First-principles data

| Compound | Space group | System | Functional | Highest power factor over relaxation time (300 K) [×10¹⁰ W/(m K² s)] | Highest power factor over relaxation time (600 K) [×10¹⁰ W/(m K² s)] | Highest power factor over relaxation time (900 K) [×10¹⁰ W/(m K² s)] |
|---|---|---|---|---|---|---|
| ThTi2O6 | C2/c, no. 15 | p-type conduction | HSE06 + spin-orbit coupling | 17 | 25 | 27 |